- orthorhombic SrMg5 (Pmma): r2SCAN cell volume V 336.6 Å³, number of formula units Z 2